Computed values

* Na₃Ba₃AsSb₂ in P-62m, no. 189: LDA formation energy -0.98 eV/atom
* HfZrCu in P4/mmm, no. 123: r2SCAN formation energy -0.14 eV/atom
* ZnMo₂O₅ in P3m1, no. 156: r2SCAN formation energy -2.00 eV/atom
* Ba₂TeSe in Pmmn, no. 59: r2SCAN+rVV10 formation energy -2.24 eV/atom
* Ba₂SrWO₆ in I4/m, no. 87: r2SCAN formation energy -2.99 eV/atom
* MnGe3Br8 in R-3m: r2SCAN+U+rVV10 formation energy -0.72 eV/atom
* RhSn₂ in I4/mcm, no. 140: r2SCAN formation energy -0.35 eV/atom
* AgInS₂ in P3m1, no. 156: r2SCAN+SOC (remark: doubtful: it includes the strain energy of another functional's geometry) formation energy -0.48 eV/atom
* Sr4SbAsBr2 in I-4m2: SevenNet-0 (machine-learned potential) formation energy -1.55 eV/atom
* Nb₃Ge₅As in C2, no. 5: PBEsol formation energy -0.44 eV/atom
* Sc₅S₆ in C2/m, no. 12: PBEsol formation energy -2.06 eV/atom
* FeCo₇Ni₂ in P-1, no. 2: r2SCAN formation energy 0.00 eV/atom
* Ca₈Rh₂Pd in Cm, no. 8: r2SCAN formation energy -0.30 eV/atom
* CeCI in C2/m: r2SCAN+rVV10 formation energy -1.03 eV/atom
* TaGe2 in I4/mcm: r2SCAN formation energy 0.05 eV/atom
* Cu₃Ag in Cmcm, no. 63: r2SCAN formation energy 0.10 eV/atom